Computed values

Y2CuZn2 (C2/m) by r2SCAN meta-GGA → electric field gradient Vzz at Cu 4.54 ×10²¹ V/m², EFG asymmetry parameter η at the Cu site 0.52, magnitude of CQ(Cu) 24.2 MHz, position of the highest-frequency peak in the copper NQR spectrum 12.6 MHz
titanium aluminide (101)/potassium oxide (111) interface by r2SCAN+rVV10 (remark: this method failed a lab check: work of separation) → ideal work of separation 0.42 J/m²
K3Sc3SnS8 (R-3m) by r2SCAN shifted to the HSE06 gap → computed absorption onset energy minus bandgap 0.09 eV, lowest photon energy with direct absorption coefficient α_dir ≥ 10 μm⁻¹ 3.19 eV, optical absorption coefficient for vertical transitions at a wavelength of 589 nm 1.3 per μm, ideal PCE at 0.5 μm absorber thickness (direct transitions only) 23.7 %
CsCl-type thallium monoiodide by r2SCAN+rVV10 (remark: without LO-TO splitting) → maximum zone-center phonon frequency (no LO-TO splitting) 35 cm^-1; vs measured: zone-centre TO phonon = 52 cm⁻¹ (CsCl type)
C6H8Br2O2S (P-1) by HSE06 hybrid DFT → computed band gap Eg 4.3 eV
C10H14N2O8P2Zn2 (P21/c), (20-1) facet, top layer H (out of C2H), then O (out of CH2O2), H (out of HNO), P (out of CP), HO (out of ZnCH3O), ZnCH2 (out of ZnCH3O), C (out of CP), NO (out of HNO), CH2O (out of CH2O2), C2H, 2 C (out of C2H) and CH2O2 by r2SCAN+rVV10 → energy of filled surface states above the top of the valence band 0.57 eV, energy of the lowest unoccupied surface state below the CBM 0.39 eV, mean in-plane tensile surface stress 0.0 N/m
α-Cs3Sb2Cl9 (P-3m1) by r2SCAN+rVV10 → first-order pressure coefficient of the electronic gap -98.2 meV/GPa, computed slope of Eg versus the natural logarithm of volume 1.54 eV, computed volume deformation potential of the minimum direct band gap 2.08 eV, incompressibility K 15.7 GPa
elemental bromine (Br) (Immm) by RPA@r2SCAN → relative total energy (Cmce phase taken as zero) 247.6 meV/atom
Hf9Mo4Co (P63/mmc) by r2SCAN meta-GGA → magnetic moment per atom 0.0 μ_B/atom
Ag2CdSiSe2Te2 (C2) by r2SCAN meta-GGA → V/N 28 Å^3/atom
LaF3 (P-3c1) by r2SCAN meta-GGA → electronic contribution to the dielectric constant 2.76, ε_ionic 12.1, optical index n 1.66, birefringence δ 0.004, electronic zero-frequency reflectivity R(0) 0.062, electronic polarizability volume 4.83 Å³ per formula unit; vs measured: refractive index = 1.592 (single crystal, at 1064 nm, 300 K)
Ac2O3 (P-3m1), electrons by r2SCAN with spin–orbit coupling → Seebeck coefficient at 300 K and a carrier concentration of 1e+18 cm⁻³ -354 μV/K, Seebeck coefficient at 300 K and a carrier concentration of 1e+19 cm⁻³ -172 μV/K, Seebeck coefficient at 300 K and a carrier concentration of 1e+20 cm⁻³ -97 μV/K, Seebeck coefficient at 300 K and a carrier concentration of 1e+21 cm⁻³ -84 μV/K
Sr2Mn2O5 (Pbam) by r2SCAN+U shifted to the HSE06 gap → long-wavelength refractive index 2.18, electronic contribution to the dielectric constant 4.77, index of refraction n for 589 nm light 2.30, static electronic birefringence 0.031, birefringence (λ = 589 nm) 0.070, Abbe coefficient 12
TlMnAlF6 (Imma) by r2SCAN+U → magnitude of the Mn spin magnetic moment with spin-orbit coupling 4.24 Bohr magnetons
arsenopyrite-type FeAsTe by r2SCAN meta-GGA → electric field gradient Vzz at Te 13.2 ×10²¹ V/m², EFG asymmetry parameter η at the Te site 0.67
Zr3Ni4Si4 (Immm) by r2SCAN meta-GGA → V/N 14 Å^3/atom
NpAsTe (P4/nmm), (100) facet, thickness t = 4.1 Å by LDA+SOC (remark: doubtful: it includes the strain energy of another functional's geometry) → surface energy per unit area 1.0 J/m²
Pb5Hf4ZrO15 (R-3) by r2SCAN meta-GGA → compression modulus 36 GPa
Ca2AsI (0001)/sodium arsenide (0001) interface by r2SCAN+rVV10 with HSE06 band edges → hole barrier from Ca2AsI into Na3As -1.68 eV, electron barrier from Na3As into Ca2AsI -0.292 eV
BaSrAg4Al2 (Amm2), superlattice with 1/1 periodicity by r2SCAN meta-GGA → formation energy per atom -0.2 eV per atom
YNb3S6 (P63/mcm) by r2SCAN meta-GGA → electric field gradient Vzz at Y -9.12 ×10²¹ V/m², EFG asymmetry parameter η at the Y site 0.00, electric field gradient Vzz at S -1.73 ×10²¹ V/m², EFG asymmetry parameter η at the S site 0.91, magnitude of CQ(S) 2.90 MHz, position of the highest-frequency peak in the sulfur NQR spectrum 1.64 MHz
Cu3AsTe4 (I-42m), under uniaxial strain of -2% in the [100] direction by HISS → N(E) within ~0.2 eV of EF 0.090 states/eV per atom
Ba2PdUS6 (C2/m) by HSE06 hybrid DFT → computed smallest direct band-gap energy Eg,dir 1.42 eV, computed band gap with SOC 1.13 eV, computed minimum vertical band gap in the presence of SOC 1.37 eV
CoVAsO6 (P-31c) by r2SCAN+U → computed smallest direct band-gap energy Eg,dir 1.58 eV
BaSrIn4I8 (I-4) by r2SCAN+rVV10 → calculated density 5.16 g/cm^3, E_coh per atom 3.01 eV per atom
Zn2TcBr8 (C2/m) by r2SCAN+rVV10 → shortest Zn–Br bond length 2.30 Å, shortest Tc–Br bond length 2.52 Å
BaLaAu (I4mm) by r2SCAN meta-GGA → 5d orbital population per Au atom (occupied states) 9.6, occupied Au 5d band centre relative to EF -4.79 eV
Zr4C3P (R-3m), (11-20) facet, thickness t = 6.7 Å by DFT (PBEsol) → WF 3.5 eV
half-Heusler LiInGe (F-43m), (110) surface by r2SCAN meta-GGA → surface energy per unit area 0.7 J/m²
CdLaPd2 (R-3m) by DFT (PBEsol) → formation energy per atom -0.6 eV per atom
C6H9N7O3 (P-1) by r2SCAN+rVV10 shifted to the HSE06 gap → refractive index n at 48° from [010] (λ = 589 nm) 1.50, refractive index n for 589 nm light polarised at 38° to the c axis 1.82, index of refraction at 589 nm along a principal axis tilted 47° from a 2.10
dolomite-type MgCdC2O6 (R-3), under uniaxial strain of -1.5% in the [11-20] direction by DFT (PBEsol) → E_strained − E_unstrained 1.248 meV/atom, uniaxial stress (+ tensile, − compressive) -2.426 GPa